Calculated properties

PBE gives orthorhombic Ge4 Ti2 V1 Zr1 (space group Pmmm) a unit cell volume of 133.7 Å³ and a number of formula units Z of 1. r2SCAN gives cubic Ba2 Ir1 O6 Pt1 (space group Fm-3m) (remark: not the ground state; doubtful) a unit cell volume (Z = 4) of 545.2 Å³ and a volume per atom of 13.63 Å³.